Formula & Space group & Functional & Result \\
\hline
intermetallic Sc6Ir5Zn & No. 71 & r2SCAN & interband ε2 (3 eV) 8.2; interband ε2 (5 eV) 16 \\
intermetallic Mg5In2Al & No. 139 & r2SCAN & interband ε2 (0.5 eV) 111; interband ε2 (0.75 eV) 64; interband ε2 (1 eV) 33; interband ε2 (1.25 eV) 47; interband ε2 (1.5 eV) 46; interband ε2 (2 eV) 19 \\